r2SCAN and r2SCAN+rVV10 run on chalcostibite CuSbS2 finished: maximum polar LO phonon wavenumber = 348 cm⁻¹
r2SCAN+rVV10 run on rhombohedral Sc2Pt3Al (No. 166), neutral point defect O_i, 24-atom cell finished: electronic DOS in a window of about ±0.4 eV centered on the Fermi energy = 0.426 states/eV per atom